DFT results

With r2SCAN meta-GGA, we obtain for Na₄PaU₃N₈ in R3̄m, #166 a net moment of 0.06 μB per atom. Calculations on SrAu₂SnGe in P4/nmm, #129 with HSE06 hybrid DFT yield a calculated band gap of 0.00 eV. Calculations on Sr₂La₃CuFe₄O₁₅ in R3̄m, #166 with r2SCAN+U yield a magnetisation of 0.64 T and a spin polarisation at Fermi level of 100 %. With r2SCAN+rVV10 shifted to the HSE06 gap, we obtain for PbReO₄F in C2/m, #12 a refractive index at 589 nm (along b) of 1.92, a refractive index at 589 nm (along a) of 1.94 and a refractive index at 589 nm (perpendicular to the ab plane) of 1.95. Calculations on K₄Tm₃ScSe₈ in R3̄m, #166 with r2SCAN+rVV10 yield an electron density of states mass of 1.1 m_e, an effective density of conduction states at 300 K of 3.1e+19 per cm³, a distance to the next conduction band of 0.01 eV, a hole mass of 0.65 m_e, a hole density of states mass of 1.3 m_e and an effective density of valence states at 300 K of 3.8e+19 per cm³. Calculations on AuTeO₄ in P2₁/c, #14 with r2SCAN meta-GGA yield a net moment of 0.00 μB per atom. With r2SCAN+U, we obtain for a random alloy of Ni0.625Zn0.375TiO3 in R-3 an energy of formation of -2.55 eV per atom. Calculations on TiMo3 in P4/nmm with N12 (remark: doubtful) yield a density of states within about 0.2 eV of the Fermi level of 0.666 states/eV per atom. With HSE06+D3(BJ), we obtain for sulfur-site tellurium (Te_S) (site 2 of 5) in Hf₄ZrS₅Se₅ in P3m1, #156 (on 1 of 15 sublattice sites) (remark: doubtful: it includes the strain energy of another functional's geometry) a substitution energy of 1.44 eV. With r2SCAN meta-GGA, we obtain for KAg2IrF8 in P2/m a sizes of spin moments (with spin-orbit coupling, Ag) of 0.26 μB. With HSE06 hybrid DFT, we obtain for Cs2NbF4 in I4/mmm (on the lattice of Cs2VF4) (remark: doubtful: the run may have ended in a false, metastable or unconverged electronic or spin state) a highest zone-centre vibration of the computed cell of 1287 cm⁻¹. Calculations on Pm-3m ScRh3(110) on Pnma PtSi(101) with r2SCAN+rVV10 yield a work of separation of 4.20 J/m², a shortest distance across of 2.23 Å and a contact potential of -0.64 eV.